Computed values

crystal; symmetry; theory; result
tetragonal Hf5CoIn3; I4mm, #107; r2SCAN; "unit cell volume (Z = 2) 366.5 Å³; volume per atom 20.36 Å³"
Mg16SbS15; Fmm2; r2SCANh; cell volume V (128 atoms) 2975 Å³
tetragonal ordered Mg1.5Zn0.5Au; P4/mmm, #123; PBEsol; "volume of the conventional unit cell 103.7 Å³; number of atoms in the cell 6"
tetragonal TaNiAl2; I-4m2, #119; PBEsol; "cell volume V 114.9 Å³; number of formula units Z 2"
calcite calcium carbonate; R-3c, #167; PBEsol; cell volume (hexagonal axes, Z = 6) 364.7 Å³
tetragonal Li2PtF6 (lithium hexafluoroplatinate(IV)); P42/mnm, #136; LDA; "volume of the conventional unit cell (18 atoms) 184.2 Å³; volume per atom 10.23 Å³"
Zr2SnC MAX phase; P63/mmc; r2SCAN; "volume of the conventional unit cell 144.6 Å³; number of formula units Z 2; volume per atom 18.08 Å³"
monoclinic SnGe; C2/m, #12; LDA; "volume of the conventional unit cell 434.3 Å³; number of formula units Z 8; volume per atom 27.14 Å³"
orthorhombic La2Ni2Ga; Cmmm, #65; PBEsol; "volume of the conventional unit cell 206.3 Å³; number of formula units Z 2"
BeP2; C2/c; PET-OMAD-S (machine-learned potential); "conventional cell volume 746.2 Å³; number of atoms in the cell 48"
monoclinic Ca4Cr6WO16; C2, #5; PBE+U; unit cell volume (54 atoms) 909.9 Å³
orthorhombic TaVCS2; Pnma, #62; r2SCAN; unit cell volume (20 atoms) 311.0 Å³
rhombohedral Al7P3Sb4; R3m, #160; PBEsol; cell volume (hexagonal axes, Z = 3) 1063 Å³
orthorhombic SrAg2GeS4; I222, #23; r2SCAN; unit cell volume (Z = 2) 362.4 Å³
monoclinic Mg2S3O; P21, #4; BLYP; "volume of the conventional unit cell 209.3 Å³; number of formula units Z 2"
Sn; Cmcm; PBEsol; volume of the unit cell (8 atoms) 279.1 Å³